Calculated properties

GeTe (R-3m) by r²SCAN+rVV10 => lattice constant a 4.016 Å, unit cell dimension c 24.43 Å, ρ_calc 5.845 g/cm^3, mean distance to the closest neighbouring atom 2.749 Å, average interlayer spacing 8.145 Å; vs measured: GeTe (R3m): density = 6.14 g/cm³
scheelite-type ZrGeO4, ε_biax = +4.5% in the (001) plane by r2SCAN => lattice constant a 5.092 Å, unit cell dimension c 10.21 Å, ρ_calc 5.718 g/cm^3, mean distance to the closest neighbouring atom 1.874 Å, d_min(Ge–first shell) 1.801 Å, distance from Ge to its farthest first-shell neighbor 1.801 Å; vs measured: unstrained ZrGeO4 (scheelite, I41/a): a = 4.871, c = 10.57 Å